Within r²SCAN, CaYPd$_5$As$_2$ (P4/mmm) is found to have a maximum ρλ over the transport axes of 39.3 ×10⁻¹⁶ Ω m². V$_2$Ru$_2$Ge (R$\bar{3}$m) was studied in r²SCAN, where its CIE L* equals 81, its color coordinate a* equals -1, its colour coordinate b* equals -4 and its chroma in the CIE L*a*b* colour space equals 4.